According to PET-OMat-S (machine-learned potential), C5CrSi3Ta (space group P3m1, #156) has a G_H of 89.09 GPa, a modulus of elasticity (Hill average) of 230.0 GPa, an elastic stiffness constant C11 of 365.4 GPa, an elastic stiffness constant C12 of 99.32 GPa, an elastic stiffness constant C13 of 102.3 GPa and an elastic stiffness constant C33 of 313.0 GPa.

According to PET-OMat-S (machine-learned potential), Eu6FeCoC8 (space group P-1) has a G_H of 30.44 GPa, a modulus of elasticity (Hill average) of 80.31 GPa, a Poisson's ratio (Hill) of 0.319, a longitudinal wave speed c_L in a polycrystal of 4.027 km s⁻¹, a v_t (polycrystal) of 2.075 km s⁻¹ and a Debye temperature from elastic wave velocities of 271.8 K.